DFT results

[r²SCAN+rVV10] CaPmCuSe3 [P21/m] (remark: 4f levels left out): E above hull = 41 meV per atom, calculated density = 5.47 g cm⁻³
[r²SCAN+rVV10] lead titanate [C2/m]: average QTAIM charge of Pb = 1.42 e, average QTAIM charge of Ti = 2.25 e, average QTAIM charge of O = -1.22 e